DFT results

compound, symmetry, theory, result
Li1 Pa1 Rb2 Te4, "P2/m, monoclinic", r2SCAN+rVV10 shifted to the HSE06 gap, theoretical offset of the absorption onset above the band gap 0.14 eV; direct absorption onset at α = 10 μm⁻¹ 2.02 eV; α at 589 nm (direct transitions only) 9.5 per μm; theoretical maximum power conversion efficiency of a 0.5 μm thick solar cell from direct absorption 25.7 %
C24H12I4N2, P-1, r2SCAN+rVV10 shifted to the HSE06 gap, theoretical offset of the absorption onset above the band gap 0.27 eV; direct absorption onset at α = 10 μm⁻¹ 2.65 eV; α at 589 nm (direct transitions only) 0.58 per μm; theoretical maximum power conversion efficiency of a 0.5 μm thick solar cell from direct absorption 15.8 %
Ac2 La1 Rb3 Te6, "C2/m, monoclinic", r2SCAN shifted to the HSE06 gap with spin–orbit coupling, theoretical offset of the absorption onset above the band gap 0.44 eV; direct absorption onset at α = 10 μm⁻¹ 2.85 eV; α at 589 nm (direct transitions only) 0.00 per μm; theoretical maximum power conversion efficiency of a 0.5 μm thick solar cell from direct absorption 8.3 %
Mo1 S1 Te1, "R3m, rhombohedral", r2SCAN+rVV10 shifted to the HSE06 gap, theoretical offset of the absorption onset above the band gap 0.90 eV; direct absorption onset at α = 10 μm⁻¹ 1.86 eV; α at 589 nm (direct transitions only) 19 per μm; theoretical maximum power conversion efficiency of a 0.5 μm thick solar cell from direct absorption 10.7 %
Sr8As5I, I-4, r2SCAN+rVV10 shifted to the HSE06 gap, theoretical offset of the absorption onset above the band gap 0.04 eV; direct absorption onset at α = 10 μm⁻¹ 2.43 eV; α at 589 nm (direct transitions only) 0.00 per μm; theoretical maximum power conversion efficiency of a 0.5 μm thick solar cell from direct absorption 18.9 %
Ba2 O6 Rh1 Ru1, "C2/m, monoclinic", r2SCAN shifted to the HSE06 gap, theoretical offset of the absorption onset above the band gap 0.09 eV; direct absorption onset at α = 10 μm⁻¹ 1.97 eV; α at 589 nm (direct transitions only) 14 per μm; theoretical maximum power conversion efficiency of a 0.5 μm thick solar cell from direct absorption 28.7 %
I1 Mn1 Sb1 Se2, "C2/m, monoclinic", r2SCAN+rVV10 shifted to the HSE06 gap, theoretical offset of the absorption onset above the band gap 0.34 eV; direct absorption onset at α = 10 μm⁻¹ 2.54 eV; α at 589 nm (direct transitions only) 0.60 per μm; theoretical maximum power conversion efficiency of a 0.5 μm thick solar cell from direct absorption 16.4 %
TiGeSe6, C2/m, r2SCAN+rVV10 shifted to the HSE06 gap, theoretical offset of the absorption onset above the band gap 0.11 eV; direct absorption onset at α = 10 μm⁻¹ 1.51 eV; α at 589 nm (direct transitions only) 41 per μm; theoretical maximum power conversion efficiency of a 0.5 μm thick solar cell from direct absorption 27.1 %
Co2Fe3W(PO4)6, R3, r2SCAN+U shifted to the HSE06 gap, theoretical offset of the absorption onset above the band gap 0.21 eV; direct absorption onset at α = 10 μm⁻¹ 3.33 eV; α at 589 nm (direct transitions only) 0.70 per μm; theoretical maximum power conversion efficiency of a 0.5 μm thick solar cell from direct absorption 9.3 %
Mo1 Se1 Te1, "R3m, rhombohedral", r2SCAN+rVV10 shifted to the HSE06 gap, theoretical offset of the absorption onset above the band gap 0.51 eV; direct absorption onset at α = 10 μm⁻¹ 1.70 eV; α at 589 nm (direct transitions only) 26 per μm; theoretical maximum power conversion efficiency of a 0.5 μm thick solar cell from direct absorption 18.2 %
P2 Se6 Sn1, "R3, rhombohedral", r2SCAN+rVV10 shifted to the HSE06 gap, theoretical offset of the absorption onset above the band gap 0.29 eV; direct absorption onset at α = 10 μm⁻¹ 2.12 eV; α at 589 nm (direct transitions only) 9.5 per μm; theoretical maximum power conversion efficiency of a 0.5 μm thick solar cell from direct absorption 22.5 %
Te4 Ti1 Y2, "C2/m, monoclinic", r2SCAN+rVV10 shifted to the HSE06 gap, theoretical offset of the absorption onset above the band gap 0.38 eV; direct absorption onset at α = 10 μm⁻¹ 1.73 eV; α at 589 nm (direct transitions only) 24 per μm; theoretical maximum power conversion efficiency of a 0.5 μm thick solar cell from direct absorption 21.6 %
Ag3TiF9, Cc, r2SCAN shifted to the HSE06 gap, theoretical offset of the absorption onset above the band gap 0.02 eV; direct absorption onset at α = 10 μm⁻¹ 1.12 eV; theoretical maximum power conversion efficiency of a 0.5 μm thick solar cell from direct absorption 31.7 %
ternary skutterudite Ge3Ir2S3, R-3, r2SCAN shifted to the HSE06 gap, theoretical offset of the absorption onset above the band gap 0.31 eV; direct absorption onset at α = 10 μm⁻¹ 2.76 eV; α at 589 nm (direct transitions only) 2.7 per μm; theoretical maximum power conversion efficiency of a 0.5 μm thick solar cell from direct absorption 19.7 %
Ag2CuPO4, P1, r2SCAN shifted to the HSE06 gap, theoretical offset of the absorption onset above the band gap 0.59 eV; direct absorption onset at α = 10 μm⁻¹ 2.84 eV; α at 589 nm (direct transitions only) 0.00 per μm; theoretical maximum power conversion efficiency of a 0.5 μm thick solar cell from direct absorption 12.2 %
Cu1 Pa1 Rb1 Se3, "Cmcm, orthorhombic", r2SCAN+rVV10 shifted to the HSE06 gap, theoretical offset of the absorption onset above the band gap 0.10 eV; direct absorption onset at α = 10 μm⁻¹ 3.74 eV; α at 589 nm (direct transitions only) 0.00 per μm; theoretical maximum power conversion efficiency of a 0.5 μm thick solar cell from direct absorption 15.6 %
SbAsS3, Pnma, r2SCAN+rVV10 shifted to the HSE06 gap, theoretical offset of the absorption onset above the band gap 0.14 eV; direct absorption onset at α = 10 μm⁻¹ 2.35 eV; α at 589 nm (direct transitions only) 3.5 per μm; theoretical maximum power conversion efficiency of a 0.5 μm thick solar cell from direct absorption 20.0 %
Ac1 Co1 N3, "C2/m, monoclinic", r2SCAN shifted to the HSE06 gap, theoretical offset of the absorption onset above the band gap 0.21 eV; direct absorption onset at α = 10 μm⁻¹ 1.92 eV; theoretical maximum power conversion efficiency of a 0.5 μm thick solar cell from direct absorption 23.1 %
Bi2 In1 Nb1 O7, "Imma, orthorhombic", r2SCAN shifted to the HSE06 gap with spin–orbit coupling, theoretical offset of the absorption onset above the band gap 0.28 eV; direct absorption onset at α = 10 μm⁻¹ 3.39 eV; α at 589 nm (direct transitions only) 0.00 per μm; theoretical maximum power conversion efficiency of a 0.5 μm thick solar cell from direct absorption 4.4 %
Ca3 Na3 O8 Os1, "R-3m, rhombohedral", r2SCAN shifted to the HSE06 gap, theoretical offset of the absorption onset above the band gap 0.06 eV; direct absorption onset at α = 10 μm⁻¹ 1.30 eV; α at 589 nm (direct transitions only) 8.1 per μm; theoretical maximum power conversion efficiency of a 0.5 μm thick solar cell from direct absorption 24.7 %
Pu2Cl3F2, C2/m, r2SCAN shifted to the HSE06 gap, theoretical offset of the absorption onset above the band gap 0.01 eV; direct absorption onset at α = 10 μm⁻¹ 0.41 eV; α at 589 nm (direct transitions only) 2.9 per μm; theoretical maximum power conversion efficiency of a 0.5 μm thick solar cell from direct absorption 6.9 %
Ba1 Cu1 Lu1 S1 Se2, "Cmcm, orthorhombic", r2SCAN shifted to the HSE06 gap, theoretical offset of the absorption onset above the band gap 0.77 eV; direct absorption onset at α = 10 μm⁻¹ 3.75 eV; α at 589 nm (direct transitions only) 0.00 per μm; theoretical maximum power conversion efficiency of a 0.5 μm thick solar cell from direct absorption 7.4 %
Ni15 O28, "P-1, triclinic", r2SCAN+U shifted to the HSE06 gap, theoretical offset of the absorption onset above the band gap 0.32 eV; direct absorption onset at α = 10 μm⁻¹ 3.22 eV; α at 589 nm (direct transitions only) 0.13 per μm; theoretical maximum power conversion efficiency of a 0.5 μm thick solar cell from direct absorption 14.1 %
C₁₁H₁₃BrN₂O₂S₂, "P-1, triclinic", r2SCAN+rVV10 shifted to the HSE06 gap, theoretical offset of the absorption onset above the band gap 0.03 eV; direct absorption onset at α = 10 μm⁻¹ 2.99 eV; α at 589 nm (direct transitions only) 0.00 per μm; theoretical maximum power conversion efficiency of a 0.5 μm thick solar cell from direct absorption 4.9 %